CaMo3B4O12 (#5) was studied in r²SCAN+U, where its onset of opposite-spin states below the top of the valence band equals 1.54 eV and its width of the fully spin-polarized energy window above the CBM equals 1.25 eV.
Within r²SCAN+U, V9O17 (P1) is found to have an onset of opposite-spin states below the top of the valence band of 1.78 eV and a width of the fully spin-polarized energy window above the CBM of 1.11 eV.
Within r²SCAN, Fe4PaP12 (#204) is found to have an onset of opposite-spin states below the top of the valence band of 0.73 eV and a width of the fully spin-polarized energy window above the CBM of 0.14 eV.
Rb4CaPu3O12 (Im-3m) was studied in r²SCAN+U, where its onset of opposite-spin states below the top of the valence band equals 0.77 eV and its width of the fully spin-polarized energy window above the CBM equals 0.80 eV.
V2Gd5O12 (#5) was studied in r²SCAN+U, where its onset of opposite-spin states below the top of the valence band equals 1.02 eV and its width of the fully spin-polarized energy window above the CBM equals 0.10 eV.
Within r²SCAN+U, CeB2O4Cl (#2) is found to have an onset of opposite-spin states below the top of the valence band of 1.93 eV and a width of the fully spin-polarized energy window above the CBM of 0.85 eV.
Within r²SCAN+U, Cu3Ba2O4Br2 (#139) is found to have an onset of opposite-spin states below the top of the valence band of 0.86 eV and a width of the fully spin-polarized energy window above the CBM of 0.02 eV.
Within r²SCAN+rVV10, RaCm2Si2S8 (#9) is found to have an onset of opposite-spin states below the top of the valence band of 0.11 eV and a width of the fully spin-polarized energy window above the CBM of 0.37 eV.
SrCoSeO6 (C2) was studied in r²SCAN+U, where its onset of opposite-spin states below the top of the valence band equals 0.14 eV and its width of the fully spin-polarized energy window above the CBM equals 0.32 eV.
Within r²SCAN+rVV10, Tl2GdP2S7 (C2/m) is found to have an onset of opposite-spin states below the top of the valence band of 0.04 eV and a width of the fully spin-polarized energy window above the CBM of 0.04 eV.
Within r²SCAN+U, NpSrTl2F8 (#47) is found to have an onset of opposite-spin states below the top of the valence band of 0.44 eV and a width of the fully spin-polarized energy window above the CBM of 0.90 eV.
NpCaNa2O4 (#10) was studied in r²SCAN+U, where its onset of opposite-spin states below the top of the valence band equals 1.72 eV and its width of the fully spin-polarized energy window above the CBM equals 0.37 eV.